LDA run on AlH3 (aluminum trihydride) (R-3c), 1.5 GPa finished: entropy at 298.15 K = 30.004 J/(mol K) [experiment: AlH3 (hexagonal, R-3c) at ambient pressure: standard entropy 30 J/(mol K) (298.15 K)]